DFT results

Compound  Symmetry  Theory  Volume of the conventional unit cell [Å³]  Number of atoms in the cell
orthorhombic RbPbBr3  Cmcm  r²SCAN+rVV10  710.4  20